Sc₅Co₄Ru [No. 123] / r2SCAN / energy above the convex hull: 3 meV/atom / cohesive energy: 4.89 eV atom⁻¹ / Fermi-level density of states: 0.32 per eV per atom / unrenormalized Sommerfeld coefficient γ0: 7.6 mJ/(mol K²) / mass per unit volume: 5.94 g/cc
Ba₂Pd₄In₃Sb [No. 115] / r2SCAN / energy above the convex hull: 79 meV/atom / cohesive energy: 3.74 eV atom⁻¹ / Fermi-level density of states: 0.42 per eV per atom / unrenormalized Sommerfeld coefficient γ0: 10.0 mJ/(mol K²) / mass per unit volume: 7.84 g/cc / formation energy per atom including spin-orbit coupling: -0.721 eV atom⁻¹
YPd₃As₂ [No. 12] / r2SCAN / energy above the convex hull: 9 meV/atom / cohesive energy: 4.54 eV atom⁻¹ / Fermi-level density of states: 0.42 per eV per atom / unrenormalized Sommerfeld coefficient γ0: 5.88 mJ/(mol K²) / mass per unit volume: 8.70 g/cc
SrSc(PO4)2 [C2/m] / r2SCAN / energy above the convex hull: 118 meV/atom / cohesive energy: 5.79 eV atom⁻¹ / Fermi-level density of states: 0.29 per eV per atom / unrenormalized Sommerfeld coefficient γ0: 8.2 mJ/(mol K²) / mass per unit volume: 3.22 g/cc
Pd₄AuHgAs [No. 123] / r2SCAN / energy above the convex hull: 0.0 meV/atom / cohesive energy: 3.62 eV atom⁻¹ / Fermi-level density of states: 0.20 per eV per atom / unrenormalized Sommerfeld coefficient γ0: 3.36 mJ/(mol K²) / mass per unit volume: 12.75 g/cc / formation energy per atom including spin-orbit coupling: -0.317 eV atom⁻¹
SrInSn₂ [No. 123] / r2SCAN / energy above the convex hull: 135 meV/atom / cohesive energy: 3.02 eV atom⁻¹ / Fermi-level density of states: 0.45 per eV per atom / unrenormalized Sommerfeld coefficient γ0: 4.28 mJ/(mol K²) / mass per unit volume: 6.18 g/cc / formation energy per atom including spin-orbit coupling: -0.341 eV atom⁻¹
Y₅As₄Te [No. 71] / r2SCAN+rVV10 / energy above the convex hull: 15 meV/atom / cohesive energy: 5.46 eV atom⁻¹ / Fermi-level density of states: 0.19 per eV per atom / unrenormalized Sommerfeld coefficient γ0: 4.4 mJ/(mol K²) / mass per unit volume: 5.72 g/cc / formation energy per atom including spin-orbit coupling: -1.808 eV atom⁻¹
Sc₄Mg₂Zr [No. 65] / r2SCAN / energy above the convex hull: 103 meV/atom / cohesive energy: 3.53 eV atom⁻¹ / Fermi-level density of states: 0.94 per eV per atom / unrenormalized Sommerfeld coefficient γ0: 15.54 mJ/(mol K²) / mass per unit volume: 3.09 g/cc
Eu₄Bi₃ [No. 220] / r2SCAN+rVV10 / energy above the convex hull: 0.0 meV/atom / cohesive energy: 3.60 eV atom⁻¹ / Fermi-level density of states: 1.36 per eV per atom / unrenormalized Sommerfeld coefficient γ0: 22.40 mJ/(mol K²) / mass per unit volume: 8.69 g/cc / formation energy per atom including spin-orbit coupling: -1.137 eV atom⁻¹
CuAuAl2 [Pmm2] / r2SCAN / energy above the convex hull: 135 meV/atom / cohesive energy: 3.87 eV atom⁻¹ / Fermi-level density of states: 0.25 per eV per atom / unrenormalized Sommerfeld coefficient γ0: 2.32 mJ/(mol K²) / mass per unit volume: 8.78 g/cc / formation energy per atom including spin-orbit coupling: -0.260 eV atom⁻¹
ZrTi₂NiPd₃As₄ [No. 6] / r2SCAN / energy above the convex hull: 27 meV/atom / cohesive energy: 4.74 eV atom⁻¹ / Fermi-level density of states: 0.16 per eV per atom / unrenormalized Sommerfeld coefficient γ0: 4.3 mJ/(mol K²) / mass per unit volume: 7.84 g/cc
TiWB [No. 69] / r2SCAN / energy above the convex hull: 80 meV/atom / cohesive energy: 6.82 eV atom⁻¹ / Fermi-level density of states: 0.60 per eV per atom / unrenormalized Sommerfeld coefficient γ0: 4.23 mJ/(mol K²) / mass per unit volume: 10.99 g/cc / formation energy per atom including spin-orbit coupling: -0.524 eV atom⁻¹
CaAg₄Al₂ [No. 139] / r2SCAN / energy above the convex hull: 14 meV/atom / cohesive energy: 3.19 eV atom⁻¹ / Fermi-level density of states: 0.29 per eV per atom / unrenormalized Sommerfeld coefficient γ0: 4.76 mJ/(mol K²) / mass per unit volume: 6.73 g/cc
Ba₄GdTc₃O₁₂ [No. 12] / r2SCAN / energy above the convex hull: 24 meV/atom / cohesive energy: 5.86 eV atom⁻¹ / Fermi-level density of states: 0.20 per eV per atom / unrenormalized Sommerfeld coefficient γ0: 9.6 mJ/(mol K²) / mass per unit volume: 6.62 g/cc
NiAg₂Zn₅ [No. 139] / r2SCAN / energy above the convex hull: 47 meV/atom / cohesive energy: 2.30 eV atom⁻¹ / Fermi-level density of states: 0.29 per eV per atom / unrenormalized Sommerfeld coefficient γ0: 5.52 mJ/(mol K²) / mass per unit volume: 8.86 g/cc
ZrTa₄ [No. 87] / r2SCAN / energy above the convex hull: 96 meV/atom / cohesive energy: 7.41 eV atom⁻¹ / Fermi-level density of states: 1.32 per eV per atom / unrenormalized Sommerfeld coefficient γ0: 15.50 mJ/(mol K²) / mass per unit volume: 14.26 g/cc / formation energy per atom including spin-orbit coupling: 0.088 eV atom⁻¹